Computed values

Pt9Ag17Al (R3m), (0001) surface
functional: r²SCAN
γ_surf: 1.02 J m⁻²

Pb6TeO12 (R3), (01-12) surface
functional: r²SCAN
γ_surf: 0.46 J m⁻²